Computed values

monoclinic VSrAs$_{2}$ (P2$_{1}$/c) / DFT (r2SCAN) / volume of the conventional unit cell 439.9 Å³ / number of atoms in the cell 16 / volume per atom 27.49 Å³
cubic NiTiSb (F-43m) / AM05 / volume of the conventional unit cell (12 atoms) 203.2 Å³
tetragonal Cu$_{3}$MoTi$_{4}$ (P4/mmm) / MACE-MPA-0 (machine-learned potential) / volume of the conventional unit cell 119.3 Å³ / number of atoms in the cell 8 / volume per atom 14.91 Å³
MgO2 (I41/amd) / PET-OMat-S (machine-learned potential) / volume of the conventional unit cell 155.4 Å³ / number of formula units Z 4